DFT results

compound; symmetry; functional; result
GaHfSbO₆; P2₁/c; r²SCAN+rVV10; "volume of the unit cell 395.3 Å³; number of atoms in the cell 36"
CoNi₄Zn₂Ga₂Ge₂; Immm; r²SCAN; volume of the unit cell (22 atoms) 276.1 Å³
InAl₂PAs₂; Imm2; MS1; "volume of the unit cell (Z = 2) 287.7 Å³; volume per atom 23.97 Å³"
PtNiCuAl₃; P4mm; r²SCAN; "volume of the unit cell 78.23 Å³; number of formula units Z 1; volume per atom 13.04 Å³"
In₄GaP₄Sb; R3m; SOGGA11; "volume of the unit cell (hexagonal axes) 802.9 Å³; number of atoms in the cell 30"
ZrCu; P4/nmm; PET-OMat-S (machine-learned potential); volume of the unit cell (Z = 2) 69.94 Å³
KLi₃PbO₄; I4/m; r²SCAN; volume of the unit cell (72 atoms) 918.7 Å³
indium(III) antimonide; -; PBEsol; "volume of the unit cell 277.4 Å³; number of atoms in the cell 8"
CoPd₅; Cmmm; r²SCAN; volume of the unit cell (Z = 2) 174.0 Å³
GaPO₂S₂; P1; r²SCAN; "volume of the unit cell 115.4 Å³; number of formula units Z 1"
Ra₄Te₃; R3̄m; r²SCAN; volume of the unit cell (hexagonal axes, Z = 3) 1135 Å³
RuNi₃Ge₂Si₂; Amm2; r²SCAN; "volume of the unit cell 201.2 Å³; number of formula units Z 2"
BeSiO₃; Aem2; HSEsol; volume of the unit cell (20 atoms) 207.6 Å³
LiCrAsCl; P3m1; PBEsol+U; volume of the unit cell (4 atoms) 71.72 Å³
Na₃Al₃(BO₃)₄; I4̄3d; r²SCAN; "volume of the unit cell 1238 Å³; number of atoms in the cell 88"
La₂Y₃Bi₄Sb; Imm2; r²SCAN; "volume of the unit cell 667.5 Å³; number of atoms in the cell 20"